Simulation summary

At the vdW-DF2 level, Cs2CuCl4 (Pnma, no. 62) shows a unit cell volume (28 atoms) of 971.3 Å³.

According to r2SCAN+rVV10, ZrTaOs2 (Fm-3m) has a unit cell volume of 264.0 Å³, a number of formula units Z of 4 and a volume per atom of 16.50 Å³.

According to r2SCAN, Cr4SnSe8 (F-43m, no. 216) has a unit-cell volume of 1216 Å³ and a number of atoms in the cell of 52.

At the r2SCAN level, Cs2SrCeO4 (P2/m, no. 10) shows a cell volume (8 atoms) of 161.9 Å³.